| Formula | Symmetry | System | Method | Result |
|---|---|---|---|---|
| Zn2GeSiN4 | I-4, tetragonal | electrons as charge carriers | HSE06 + SOC | maximum PF/τ at room temperature 2.2 ×10¹⁰ W/(m K² s); maximum PF/τ at 600 K 6.0 ×10¹⁰ W/(m K² s); maximum PF/τ at 900 K 11 ×10¹⁰ W/(m K² s) |
| LiTlPo | P4/nmm | - | r2SCAN+rVV10 | E_hull 8 meV/atom; cohesive energy of the solid 2.74 eV per atom; theoretical density 7.82 g cm⁻³; formation energy with SOC -0.512 eV per atom |